{"compound": "RaSrTe2", "space_group": "R-3m", "method": "r2SCAN+rVV10", "energy separation ΔE to the next valence band [eV]": 0.00}
{"compound": "Li2TlGaTe4", "space_group": "I-4", "system": "uniaxial strain ∥ [001]: +2%", "method": "r2SCAN", "minimum optical phonon frequency ω_min at the Γ point (imaginary modes negative) [1/cm]": 40.98, "mean electronic dielectric constant ε∞": 7.843, "polarization-averaged long-wavelength refractive index": 2.800}
{"compound": "Ca2MgMnSe4", "space_group": "P2/m", "method": "r2SCAN", "bulk-to-shear modulus ratio": 1.67, "longitudinal speed of sound [km/s]": 5.02, "transverse sound velocity [km/s]": 2.90, "Debye sound velocity vD [km/s]": 3.22, "characteristic Debye temperature Θ [K]": 336, "glass limit of κ_lat [W/(m K)]": 0.74}
{"compound": "KCoPO4·H2O", "space_group": "Pc", "method": "r2SCAN+U", "RMS atomic displacement (H, a axis, 298 K) [Å]": 0.183, "√⟨u_b²⟩ of H at 298 K [Å]": 0.173, "square root of the c-axis mean-square displacement (MSD) of H at 298 K [Å]": 0.170, "RMS atomic displacement (P, a axis, 298 K) [Å]": 0.082, "√⟨u_b²⟩ of P at 298 K [Å]": 0.083, "square root of the c-axis mean-square displacement (MSD) of P at 298 K [Å]": 0.081}
{"compound": "K2MgH4(001)/BaSnO3(110) interface, fit 4", "method": "r2SCAN+rVV10", "work of separation per unit area [J m-2]": 0.387, "smallest cross-interface atomic separation [Å]": 2.65, "potential step due to the interface dipole [eV]": -0.901}
{"compound": "Mg4As2O", "space_group": "I4/mmm", "method": "r2SCAN", "bulk-to-shear modulus ratio": 1.53, "longitudinal speed of sound [km/s]": 6.41, "transverse sound velocity [km/s]": 3.79, "Debye sound velocity vD [km/s]": 4.20, "characteristic Debye temperature Θ [K]": 491, "glass limit of κ_lat [W/(m K)]": 1.2}
{"compound": "Ti2CSi", "space_group": "P63/mmc", "method": "HISS", "minimum optical phonon frequency ω_min at the Γ point (imaginary modes negative) [1/cm]": 128.0}
{"compound": "La2Pd2O5", "space_group": "P4_2/m", "system": "valence-band holes", "method": "r2SCAN with spin–orbit coupling", "remark": "The undoped crystal's own electrons and holes change the coefficient by 10 μV/K or more up to 10¹⁸ per cm³ at 900 K, and the second set's often at heavier doping and lower temperature too. Those values hang on the gap, and on giving electrons and holes the same relaxation time. r2SCAN usually makes a gap too narrow. HSE06 gives these bands a gap of 2.84 eV; The holes are so heavy that they may hop rather than move in bands, which the calculation assumes", "maximum PF/τ at 300 K [×10¹⁰ W/(m K² s)]": 6.8, "maximum PF/τ at 600 K [×10¹⁰ W/(m K² s)]": 8.3, "maximum PF/τ at 900 K [×10¹⁰ W/(m K² s)]": 9.5}
{"compound": "NH4Ga(NH3)F4", "space_group": "C2/m", "method": "r2SCAN with spin–orbit coupling", "valence-band spin splitting [meV]": 0.00, "valence-band spin-splitting coefficient α [eV Å]": 0.00, "conduction-band spin splitting Δc [meV]": 0.00, "CB spin-splitting coefficient α [eV Å]": 0.00}
{"compound": "Pb2SnSSe2", "space_group": "P-3m1", "system": "+2% biaxial strain parallel to (10-10)", "method": "vdW-DF2", "E_strain [meV/atom]": 6.037, "average in-plane normal stress (+ tensile, − compressive) [GPa]": 1.495}
{"compound": "YRuIn5", "space_group": "P4/mmm", "method": "r2SCAN", "a-axis lattice constant [Å]": 4.616, "unit cell dimension c [Å]": 7.528}
{"compound": "ScZrSnC", "space_group": "P-6m2", "system": "neutral Zr(Sc), 32 atoms per supercell, pure elements as reference", "method": "PBEsol", "E_f [eV]": -0.39}
{"compound": "magnesium gallium selenide (MgGa2Se4)", "space_group": "I-4", "method": "r2SCAN", "V/N [Å³/atom]": 25.6}
{"compound": "Cu2CdSiS4", "space_group": "Pmn2_1", "system": "electron transport", "method": "r2SCAN with spin–orbit coupling", "maximum power factor divided by relaxation time at 900 K with a Seebeck coefficient magnitude of at least 100 μV/K [×10¹⁰ W/(m K² s)]": 9.9}
{"compound": "monoclinic zirconium dioxide", "system": "nearest-neighbor C(O)–Ca(Zr) pair", "method": "r2SCAN", "E_bind for C(O)[+] + Ca(Zr)[2-] -> (C(O)-Ca(Zr))[-] (positive if bound) [eV]": 0.77, "E_bind for C(O)[0] + Ca(Zr)[2-] -> (C(O)-Ca(Zr))[2-] (positive if bound) [eV]": 0.34, "E_bind for C(O)[2-] + Ca(Zr)[2-] -> (C(O)-Ca(Zr))[4-] (positive if bound) [eV]": -1.37}
{"compound": "pentacopper silicide (Cu5Si)", "space_group": "P-62m", "system": "uniaxial strain ∥ [11-20]: -1%", "method": "HSE06", "minimum optical phonon frequency ω_min at the Γ point (imaginary modes negative) [1/cm]": 90.99}